Simulation summary

| Formula | Space group | Functional | Result |
|---|---|---|---|
| CaIrO3 | Cmcm, orthorhombic | r²SCAN | mean Ir spin magnetic moment including the spin polarization it induces 0.90 μB |
| La4Os6O19 | I23 | r²SCAN | mean Os spin magnetic moment including the spin polarization it induces 1.05 μB |
| KRhF6 | R-3, rhombohedral | r²SCAN | mean Rh spin magnetic moment including the spin polarization it induces 2 μB |
| Ba2Mn2OSe2F2 | I4/mmm, tetragonal | r²SCAN | mean Mn spin magnetic moment including the spin polarization it induces 5 μB |